- Nb3WMo4 (P4/mmm): DFT-r2SCAN principal component of the electric field gradient at the tungsten site -1.55 ×10²¹ V/m², quadrupole asymmetry parameter for tungsten 0.00, principal component of the electric field gradient at the molybdenum site -1.73 ×10²¹ V/m², quadrupole asymmetry parameter for molybdenum 0.98, Mo quadrupolar coupling magnitude 0.919 MHz, highest zero-field quadrupole resonance frequency of the Mo nuclei 0.244 MHz
- Cu2CrS4 (I-42m): r²SCAN+rVV10 and r²SCAN largest longitudinal piezoelectric stress constant 0.05 C/m2, highest longitudinal piezoelectric charge constant d 2.2 pC/N, maximum shear piezoelectric response d_shear 6.4 pC/N, hydrostatic d coefficient magnitude 0.0 pC/N, largest longitudinal open-circuit electric field per unit uniaxial stress 25.9 mV m/N, max. thickness-mode k² 0.0 %
- TiIr4Zn2Sn (P4/mmm): DFT-r2SCAN Ir–Zn nearest-neighbor distance 2.65 Å, Ti–Ir nearest-neighbor distance 2.65 Å, Ir–Sn nearest-neighbor distance 2.71 Å
- MnRhPtZn (F-43m): DFT-r2SCAN formation energy per atom -0.59 eV atom⁻¹
- BiSbSTe2 (Cm): vdW-DF3-opt2 (remark: doubtful: it includes the strain energy of another functional's geometry) formation energy per atom 0.00 eV atom⁻¹
- RhNiAg4 (Pmmm): N12 average volume per atom 15.4 Å³/atom
- InSnSiN3 (P63): r²SCAN+rVV10 formation energy per atom -0.48 eV atom⁻¹
- MgZnSe2 (Pmn21), at 300 K: r²SCAN+rVV10 a-axis lattice thermal conductivity of a single 100 nm grain 7.5 W/m-K, grain-interior phonon thermal conductivity parallel to b at 100 nm grain size 5.6 W/m-K, c-axis lattice thermal conductivity of a single 100 nm grain 5.7 W/m-K
- Sr2B5O9(OH)·H2O (P1): DFT-r2SCAN electron Fröhlich coupling constant 3.08, electron polaron binding energy 209 meV, electron-polaron mass m_pol 1.1 m₀, αh 12.8, effective LO phonon energy ħω_LO 65 meV
- La2BiH2I (P-3m1): DFT-HSE06 calculated band gap Eg 1.58 eV
- Ni3Bi2Te2 (C2/m): r²SCAN+rVV10 Ni 3d electron count per atom (filled states) 8.9, Ni 3d-band center vs. EF (occupied states) -2.04 eV, Bi 6s electron count per atom (filled states) 1.9, Bi 6s-band center vs. EF (occupied states) -11.08 eV, Bi 6p electron count per atom (filled states) 3.1, Bi 6p-band center vs. EF (occupied states) -3.49 eV
- Y4C2BiSb (P-6m2): DFT-r2SCAN interband contribution to ε2 at 3 eV 7.1, interband contribution to ε2 at 5 eV 8.1